Calculated properties

* BiNbK2O6 [R3]: MACE-MPA-0 (machine-learned potential) volume of the conventional unit cell (hexagonal axes, Z = 3) 507.0 Å³, volume per atom 16.90 Å³
* Ni2PdGe2Si [P4mm]: r²SCAN+rVV10 conventional cell volume 82.66 Å³, number of atoms in the cell 6, volume per atom 13.78 Å³
* Y3AgAu2Cu3In3 [Imm2]: HSE12s volume of the conventional unit cell 477.9 Å³, number of formula units Z 2
* TiNbTa [Imma]: r²SCAN volume of the unit cell 212.8 Å³, number of atoms in the cell 12
* Bi3SbTe4Br4 [Cm]: rVV10 unit-cell volume 869.3 Å³, number of formula units Z 2, volume per atom 36.22 Å³
* Cd2PCl [R3m]: vdW-DF-cx unit-cell volume (hexagonal axes, 12 atoms) 333.6 Å³
* CoCa3O6 [Fm-3m]: MACE-MPA-0 (machine-learned potential) conventional cell volume (40 atoms) 502.4 Å³
* borohydride sodalite (Na4Al3Si3O12BH4): r²SCAN unit cell volume (54 atoms) 693.4 Å³
* Ag3Pt7 [Amm2]: r²SCAN unit cell volume (20 atoms) 315.0 Å³
* PtV4 [R-3m]: r²SCAN+SOC cell volume V (hexagonal axes, Z = 3) 201.8 Å³
* Ge6TeSe2S3 [P1]: rev-vdW-DF2 unit cell volume (Z = 1) 285.0 Å³
* IrSBr5 [C2]: r²SCAN+rVV10 unit cell volume 874.2 Å³, number of atoms in the cell 28, volume per atom 31.22 Å³
* AuIr5Hf2 [P4/mmm]: r²SCAN volume of the conventional unit cell (8 atoms) 124.6 Å³
* wurtzite GaAs [P63mc]: GGA-PBEsol unit cell volume (4 atoms) 92.05 Å³, volume per atom 23.01 Å³
* PbHgCu2S2Se2 [Fmm2]: SevenNet-0 (machine-learned potential) unit cell volume 787.5 Å³, number of atoms in the cell 32
* AgAl [P3m1]: GGA-PBE unit-cell volume (Z = 2) 68.39 Å³